{"compound": "ordered Zn₀.₅Hg₀.₅S", "space_group": "P2₁/m", "method": "HLE16", "hole effective mass (harmonic mean over directions) [m_e]": 0.667}
{"compound": "CS₂", "space_group": "P4₂/mnm", "system": "+2.25% (001) biaxial strain, out-of-plane dimension fixed", "method": "rVV10", "remark": "doubtful", "hole effective mass (harmonic mean over directions) [m_e]": 1.201}
{"compound": "NaBiSn₂O₆", "space_group": "P4/mmm", "method": "PBEsol", "remark": "doubtful", "hole effective mass (harmonic mean over directions) [m_e]": 1.570}
{"compound": "Mg₂CdZnS₄", "space_group": "P-42m", "method": "r²SCAN", "hole effective mass (harmonic mean over directions) [m_e]": 0.559, "highest Γ-point phonon frequency of the simulation cell [cm^-1]": 347.8, "ΔE_mix vs. P-43m Mg₃ZnS₄ and P-43m Cd₃ZnS₄ [meV/atom]": 0.282}
{"compound": "MgZrIrAl", "space_group": "F-43m", "method": "LDA", "hole effective mass (harmonic mean over directions) [m_e]": 0.611, "shear modulus (VRH average) [GPa]": 66.55, "polycrystalline Young's modulus (Hill) [GPa]": 175.1, "C11 [GPa]": 202.8, "C12 [GPa]": 135.9}
{"compound": "Cu₂GaScS₄", "space_group": "I-4", "method": "r²SCAN", "remark": "doubtful", "hole effective mass (harmonic mean over directions) [m_e]": 2.956}
{"compound": "Sr2TiPbO6", "space_group": "Fm-3m", "method": "rSCAN", "hole effective mass (harmonic mean over directions) [m_e]": 1.161}
{"compound": "C₁₀H₆Cl₂N₂S₂", "space_group": "P-1", "system": "external pressure of 3 GPa", "method": "MGGAC", "hole effective mass (harmonic mean over directions) [m_e]": 3.841}
{"compound": "ordered ZnSe₀.₅Te₀.₅", "space_group": "Pmc2₁", "method": "PBEsol", "hole effective mass (harmonic mean over directions) [m_e]": 0.232, "shear modulus (VRH average) [GPa]": 25.49, "polycrystalline Young's modulus (Hill) [GPa]": 66.48, "Poisson's ratio (Voigt–Reuss–Hill average)": 0.304, "polycrystalline longitudinal elastic wave velocity vl [km s⁻¹]": 4.024}
{"compound": "Mg2Zn4S5Te", "space_group": "P3", "method": "r²SCAN", "hole effective mass (harmonic mean over directions) [m_e]": 0.487}
{"compound": "CdHgMg₄S₂Te₃Se", "space_group": "Cm", "system": "SL with (m, n) = (1, 1)", "method": "PBEsol", "hole effective mass (harmonic mean over directions) [m_e]": 0.234}
{"compound": "corundum-type Mg₄Ta₂O₉", "system": "-1.5% biaxial strain parallel to (0001)", "method": "PBEsol", "remark": "doubtful", "hole effective mass (harmonic mean over directions) [m_e]": 1.198}
{"compound": "Na3MnCl5", "space_group": "I4/mcm", "method": "r²SCAN", "hole effective mass (harmonic mean over directions) [m_e]": 2.428, "maximum spin magnetic moment on a single atom [Bohr magnetons]": 4.382}
{"compound": "Ga₄Al₃As₇", "space_group": "R3", "method": "PBEsol", "hole effective mass (harmonic mean over directions) [m_e]": 0.146}
{"compound": "ZrSe₂I₂", "space_group": "C2/m", "method": "LDA", "hole effective mass (harmonic mean over directions) [m_e]": 1.810}
{"compound": "KMg₂GaO₄", "space_group": "I-42m", "method": "rSCAN", "remark": "doubtful", "hole effective mass (harmonic mean over directions) [m_e]": 5.111}